According to DFT-PBEsol, brookite TiO2 (space group Pbca) (+1.6% uniaxial strain along [001]) has a static relative permittivity of 66. In experiments on unstrained TiO2 (brookite, Pbca), the static permittivity is 78 (298 K, at 1 MHz).
According to DFT-r2SCAN, Ba3WO6 (space group P2_1/c) has a static relative permittivity of 27.
According to DFT-r2SCAN, Tm2OS2 (space group P2_1/c) has a static relative permittivity of 16.
At the DFT-PBEsol level, Ba2CN2Br2 (space group C2/m) shows a static relative permittivity of 8.
At the DFT-r2SCAN level, Ba3In2(PO4)4 (space group P21/c) shows a static relative permittivity of 10.
According to HSEsol, sillenite-type Bi12GeO20 has a static relative permittivity of 35. Experimentally, it has a static permittivity of 38 (298 K, clamped).
According to DFT-PBEsol, Li2ZnSiS4 (space group I-4) has a static relative permittivity of 7.
At the DFT-PBEsol level, CsGeO6I (space group P312) (using the RbGeO6I cell parameters) shows a static relative permittivity of 7.
According to DFT-r2SCAN, MgHgO2 (space group R-3m) has a static relative permittivity of 8.
According to r2SCAN+U and HSE06, Ba2MnTaO6 (space group I4/mmm) has a static relative permittivity of 29.
According to DFT-PBEsol, SbNO (space group Cc) ((001) biaxial strain, ε = +0.5%) has a static relative permittivity of 8.
According to DFT-r2SCAN, Sr2RuH6 (space group Fm-3m) has a static relative permittivity of 10.
At the DFT-r2SCAN level, NaCaLaF6 (space group P3) ((0001) biaxial strain, ε = -1%) shows a static relative permittivity of 9.
At the r2SCAN and r2SCAN+rVV10 level, BiSe2 (space group C2/m) shows a static relative permittivity of 49.
According to r2SCAN+U+rVV10 and HSE06, Ni(OH)2 (space group P-3m1) has a static relative permittivity of 6.
According to r2SCAN+rVV10 and HSE06, Pd(AsF6)2 (space group P-1) has a static relative permittivity of 4.
According to r2SCAN+U and HSE06, CrO(PO4) (space group Pnma) has a static relative permittivity of 7.
At the DFT-r2SCAN level, Lu2Si2O7 (space group C2/m) (P = 8 GPa) shows a static relative permittivity of 8.
According to DFT-r2SCAN, bixbyite Al2O3 (space group Ia-3) has a static relative permittivity of 10. Measurements on Al2O3 (phase not stated) find a static permittivity of 9.8 (ceramic).
At the r2SCAN and r2SCAN+rVV10 level, K2S3 (space group Cmc2_1) shows a static relative permittivity of 7.
According to DFT-PBEsol, BeCu2Cl4 (space group I-42m) has a static relative permittivity of 6.
According to DFT-r2SCAN, Ga3SiCN3 (space group Pmn21) has a static relative permittivity of 10.
According to DFT-r2SCAN, MgAlO(PO4) (space group P2_1/c) has a static relative permittivity of 5.
According to DFT-r2SCAN, Zn2Ti3O8 (space group C2/m) has a static relative permittivity of 61.